DFT results

rev-vdW-DF2 run on HfSnS3Se (Cm) finished: cell volume V (12 atoms) = 284.2 Å³
r2SCAN run on Li3LuS3 (R-3) finished: cell volume V (hexagonal axes) = 782.0 Å³, number of formula units Z = 6
PBEsol run on CaMg2Cd3 (P4/mmm) finished: unit cell volume = 134.9 Å³, number of formula units Z = 1
SevenNet-0+D3(BJ) (machine-learned potential) run on ordered In0.5Ga0.5N (R3m) finished: unit cell volume (hexagonal axes) = 163.1 Å³, number of atoms in the cell = 12